crystal, space group, functional, result
InSSeY, "R3m, No. 160", PBEsol, softest optical mode frequency at q = 0 (negative if unstable) 50.77 cm-1; mean linear expansion coefficient α at 300 K 15.13 ppm/K; mean Gruneisen parameter ⟨γ⟩ (300 K) 1.147; Cp(300 K) 97.20 J/(mol K); third-law entropy at 298.15 K 166.76 J/(mol K)
BaRbSb, "P63/mmc, No. 194", "r2SCAN, quasi-harmonic to first order, at constant pressure, with the electrons' part, if any", constant-pressure heat capacity Cp at 300 K computed with the r2SCAN functional 76.5 J/(mol K)
BaSr2Au2, P4/mbm, r2SCAN, E_hull 48 meV atom⁻¹; energy of cohesion 3.13 eV/atom; density of states at the Fermi level 0.61 per eV per atom; bare linear specific-heat coefficient γb 7.15 mJ/(mol K²); crystal density 6.98 g/cm^3; E_form (SOC) -0.636 eV/atom
O2S2SnSr2, "C2/m, No. 12", r2SCAN, vib. entropy (50 K) 19.6 J/(mol K); vib. entropy (100 K) 64.4 J/(mol K); vib. entropy (200 K) 142.8 J/(mol K); vib. entropy (298 K) 200.9 J/(mol K); vib. entropy (600 K) 314.3 J/(mol K); vib. entropy (1000 K) 401.8 J/(mol K)